Within DFT-r2SCAN, antiperovskite SnBa$_{3}$O in Pm$\bar{3}$m, no. 221 (at a pressure of 6 GPa) is found to have a computed band gap of 0.00 eV.
NbTaMo4 in Cmm2 was studied in HSE12, where its computed band gap equals 0.00 eV.
Within PBEsol+D3, HgCd3Se2Te2 in R3m (-1% biaxial strain in the (10-10) plane) is found to have a computed band gap of 0.00 eV.
When Ag (phase not stated) is measured, the band gap is 0 eV (a metal, no gap). Within SOGGA, Ag in R$\bar{3}$m, no. 166 is found to have a computed band gap of 0.00 eV.
Within DD-r²SCANH, Ca2MnO3 in Immm is found to have a computed band gap of 5.04 eV.
Within r²SCAN+rVV10, ordered CsBr$_{0.8}$Cl$_{0.2}$ in Immm, no. 71 is found to have a computed band gap of 4.90 eV.
AlBP$_{2}$ in R3m, no. 160 (uniaxial ε_[0001] = +2%, ε$_{⊥}$ = 0) was studied in HLE17, where its computed band gap equals 1.51 eV.
Within r²SCAN+rVV10, ZrPdF$_{8}$ in Pc, no. 7 is found to have a computed band gap of 1.32 eV.